First-principles data

r2SCAN0 gives layered perovskite neodymium dititanate an ion-clamped dielectric constant of 4.47.

HSE06 hybrid DFT predicts that ZnCr2O4 (Fd-3m) has an aggregate shear modulus of 84.1 GPa, an E_iso of 221 GPa, an effective isotropic Poisson ratio of 0.316, an elastic stiffness coefficient c11 of 287 GPa, an elastic stiffness coefficient c12 of 157 GPa and an elastic stiffness coefficient c13 of 157 GPa.

HSE06+SOC gives electrons in AgGaTe2 (P-4m2) a maximum S²σ/τ at 300 K for abs(S) ≥ 100 μV/K of 1.4 ×10¹⁰ W/(m K² s), a maximum S²σ/τ at 600 K for abs(S) ≥ 100 μV/K of 13 ×10¹⁰ W/(m K² s) and a maximum S²σ/τ at 900 K for abs(S) ≥ 100 μV/K of 27 ×10¹⁰ W/(m K² s).

r2SCAN meta-GGA gives TiLi₈O₆ (No. 185) an average atomic basin volume of lithium from Bader analysis of 3.0 Å^3, an average atomic basin volume of titanium from Bader analysis of 8.2 Å^3 and an average atomic basin volume of oxygen from Bader analysis of 18.2 Å^3.

r2SCAN+rVV10 predicts that MgCdIn4Se8 (R3m) has an atomic volume of 25.9 Å³ per atom.

r2SCAN meta-GGA predicts that GaIr₂Mn₂Ti₂Ge (No. 115) has an interband contribution to ε2 at 3 eV of 23 and an interband contribution to ε2 at 5 eV of 14.

r2SCAN with HSE06 band edges gives Al on Sn's site in SrSnO3 (Imma) (remark: further charges may be stable; The perfect crystal gains by a distortion that a defect or a carrier set off in another calculation, so it is probably unstable at 0 K, and these numbers are for the undistorted form) a number of unpaired electrons (q = +2) of 1, a number of unpaired electrons (q = 0) of 1 and a number of unpaired electrons (q = -1) of 0.00.

r2SCAN meta-GGA predicts that Zn₄PdLa₂Si₃ (No. 115) has a ρλ product along the least favorable axis of 44.7 ×10⁻¹⁶ Ω m².

r2SCAN meta-GGA predicts that AuIr₂Ti₃ (No. 123) has an interband contribution to ε2 at 0.5 eV of 56, an interband contribution to ε2 at 0.75 eV of 45, an interband contribution to ε2 at 1 eV of 39, an interband contribution to ε2 at 1.25 eV of 27, an interband contribution to ε2 at 1.5 eV of 24 and an interband contribution to ε2 at 2 eV of 21.

r2SCAN meta-GGA gives BaIn3 (P63/mmc) a lightness (L*) of 80, an a* of 0.00, a b* (CIELAB color) of 1 and a chroma in the CIE L*a*b* colour space of 1.

r2SCAN meta-GGA gives Zn₅Cu₂TiHf₂ (No. 127) an ωp of 2.27 eV, a root mean square (RMS) electron velocity on the Fermi surface of 2.98 ×10⁵ m/s, a λ × ρ0 of 29.8 ×10⁻¹⁶ Ω m², a smallest principal plasma frequency of 2.02 eV, a largest principal plasma frequency of 2.69 eV and a product of bulk resistivity and mean free path (ρ0λ) along the optimal axis of 21.8 ×10⁻¹⁶ Ω m².

r2SCAN+rVV10 and r2SCAN predicts that rock salt lead selenide has an electron Fröhlich parameter αe of 0.540, an electron polaron binding energy Ep of 10 meV, a polaronic electron mass of 0.16 mₑ, a Frohlich coupling strength for holes of 0.510, a hole polaron binding energy of 9.4 meV and a hole polaron effective mass of 0.14 mₑ.